DFT results

Within r2SCAN+U, NiPd2O3 [Ama2] is found to have a unit cell volume of 287.0 Å³, a number of atoms in the cell of 24 and a volume per atom of 11.96 Å³.
Within r2SCAN+rVV10, Ni4Pd [I4/mmm] is found to have a unit cell volume of 113.7 Å³ and a number of atoms in the cell of 10.
ordered AlP0.25As0.5Sb0.25 [P3m1] was studied in MACE-MPA-0+D3(BJ) (machine-learned potential), where its unit cell volume (8 atoms) equals 187.2 Å³.
Cd2ZnTe3 [Imm2] was studied in DFT-LDA, where its unit cell volume equals 376.0 Å³ and its number of formula units Z equals 2.